Calculated properties

| compound | space group | case | theory | remark | result | experiment |
|---|---|---|---|---|---|---|
| CaFN | C2/m | - | r²SCAN | - | pressure derivative of the band gap -32.0 meV/GPa; computed volumetric deformation potential of the energy gap 2.44 eV; computed rate of change of the minimum vertical gap with the natural logarithm of volume 2.03 eV; log-log slope of magnetic moment versus volume 0.28; bulk modulus −V(∂P/∂V) 76.1 GPa | - |
| Bi4BrNbO8 | Pbcn | - | r²SCAN | - | valence-band separation Ev1 − Ev2 0.00 eV | - |
| RbPbRhF6 | F-43m | - | HSE | doubtful | reciprocal of the direction-averaged inverse hole effective mass 5.927 m_e | - |
| intermetallic Sr2Mg3Pd4 | Cmce | - | r²SCAN | - | occupation n_4d per Pd atom 9.7; occupied Pd 4d band centre relative to EF -2.90 eV | - |
| thorium vanadium oxide (ThV2O7) | P21/m | - | r2SCAN+U | - | magnetization M 0.0 μB per atom | - |
| Sr3In(BO3)3 | R-3 | - | r²SCAN | - | specific heat cv at 298 K 0.491 J/(g K) | - |
| intermetallic CoGa2Al6 | Immm | - | r²SCAN | - | real dielectric function ε1(633 nm) 23; Im(ε) at 633 nm 21 | - |
| sodium copper rhodium chloride (NaCuRhCl6) | C2/c | - | r2SCAN+U | - | occupation n_3d per Cu atom 9.3; band center ε_3d − E_VBM of occupied Cu states -3.91 eV; occupation n_4d per Rh atom 7.6; band center ε_4d − E_VBM of occupied Rh states -2.15 eV; occupation n_3p per Cl atom 5.4; band center ε_3p − E_VBM of occupied Cl states -2.71 eV | - |
| intermetallic Y5Bi3 | P63/mcm | - | r2SCAN+rVV10 | - | electric field gradient Vzz at Bi 15.3 ×10²¹ V/m²; (Vxx − Vyy)/Vzz at the Bi site 0.31; modulus of the bismuth nuclear quadrupole coupling e²Qq/h 156 MHz; highest zero-field quadrupole resonance frequency of the Bi nuclei 25.8 MHz | - |
| AgISb | P-1 | - | HSE | - | computed monolayer band gap 1.44 eV | - |
| PtSi on top of Si(100), with segregated P | - | - | r2SCAN with HSE06 band edges | this method failed its lab check | n-type Schottky barrier height 0.66 eV; p-type Schottky barrier height 0.46 eV | - |
| FeGe3K2Se8 | P21 | - | HSE | - | computed Eg (direct) 2.33 eV | band gap = 1.95 eV (monoclinic) |
| CdZnSi2SbP3 | P1 | at 6 GPa | HSE | - | minimum optical phonon frequency ω_min at the Γ point (imaginary modes negative) 63.72 cm⁻¹ | - |
| thallium uranium zirconium sulfide (Tl3U3ZrS8) | R-3m | - | r2SCAN+rVV10 | - | magnetization M 0.6 μB per atom | - |
| strontium magnesium selenide (SrMgSe2) | R3m | - | LDA | - | reciprocal of the direction-averaged inverse hole effective mass 0.322 m_e | - |
| calcium tin antimonide (CaSn2Sb) | P4/mmm | -4.5% biaxial strain in (001), no Poisson relaxation | MS-B86bl | - | DOS within ~0.2 eV of EF 0.466 states/eV per atom; mean biaxial stress (tension positive) -6.720 GPa | - |
| intermetallic Li2AgAl | F-43m | - | r²SCAN | - | ρ(300 K) 7 micro-ohm cm | - |
| nickel trialuminide | Pmmm | +1.6% (001) biaxial strain | vdW-DF | - | DOS within ~0.2 eV of EF 0.446 states/eV per atom; mean Fermi speed 7.270 10⁵ m/s | - |
| Ag3SbS4 | Pmn21 | - | r²SCAN | - | highest LO frequency of the IR-active modes 364 cm⁻¹ | - |
| yttrium platinum sulfide (Y5PtS4) | I4/mmm | - | r²SCAN | - | shortest Y–S bond length 2.77 Å; shortest Y–Pt bond length 2.78 Å | - |
| GeOSe2Sr | P212121 | evaluated at temperature T = 300 K | r²SCAN | - | lattice thermal conductivity along the a axis 1.5 W/(m K); LTC along the b-axis 0.83 W/(m K); κL,c 0.83 W/(m K) | - |
| La5Si2As | I4/mcm | - | r²SCAN | - | ωp 2.01 eV; rms Fermi velocity ⟨v_F²⟩^(1/2) 2.60 ×10⁵ m/s; ρ0 × λ 33.6 ×10⁻¹⁶ Ω m²; minimum unscreened plasma frequency 1.89 eV; maximum Drude plasma frequency 2.07 eV; ρ × λ (best axis) 31.3 ×10⁻¹⁶ Ω m² | - |
| Na3VO3Se | R3c | - | HSE | - | computed Eg (direct) 4.09 eV; computed energy gap including spin-orbit interaction 4.01 eV | - |
| H-type La2Si2O7 | P-1 | - | r²SCAN | - | stiffness matrix element C11 206 GPa; stiffness matrix element C12 82.2 GPa; stiffness matrix element C13 93.7 GPa; stiffness matrix element C22 219 GPa; stiffness matrix element C23 79.1 GPa; stiffness matrix element C33 196 GPa | - |